Crystal  Symmetry  Theory  Result
rhombohedral BaMnIn2I6  R3  r²SCAN+U+rVV10  largest spin moment within a sphere 4.63 μB
FrCrF4  P-62m  r²SCAN+U  largest spin moment within a sphere 2.35 μB
monoclinic Mg2MnPd8  C2/m  r²SCAN  largest spin moment within a sphere 4.21 μB
monoclinic CsTlRu2O8  C2/m  r²SCAN  largest spin moment within a sphere 0.38 μB
hexagonal VCu2  P6/mmm  r²SCAN  largest spin moment within a sphere 1.21 μB
tetragonal Sc5Co2Pd  I4/mcm  r²SCAN  largest spin moment within a sphere 0.68 μB
Zr6FeZn  I4/mmm  r²SCAN  largest spin moment within a sphere 2.07 μB
orthorhombic RbMnScS3  Cmcm  r²SCAN  largest spin moment within a sphere 3.91 μB
monoclinic La2Mn2Si2N  C2/m  r²SCAN  largest spin moment within a sphere 3.02 μB
orthorhombic YCr6Si6  Amm2  r²SCAN  largest spin moment within a sphere 2.11 μB
monoclinic NiScF5  C2/c  r²SCAN+U  largest spin moment within a sphere 1.75 μB; mean spin splitting in the top 1 eV of filled states 0.016 eV; mean spin splitting in the bottom 1 eV of empty states 0.006 eV; best other order less best altermagnet 0.0 meV per magnetic atom
monoclinic AgZrSi2O7  C2  r²SCAN  largest spin moment within a sphere 0.47 μB